DFT results

| Crystal | Symmetry | Method | Theoretical energy difference ΔE (absorption onset minus band gap) [eV] | Photon energy hν at the 10 per micron onset of direct absorption [eV] | Absorption coefficient at 589 nm from direct transitions [per μm] | Ideal solar cell efficiency for a 0.5 μm thick absorber with direct absorption only [%] |
|---|---|---|---|---|---|---|
| Bi5Nb2O12 | C2/m | r2SCAN shifted to the HSE06 gap | 0.13 | 1.75 | 0.25 | 16.2 |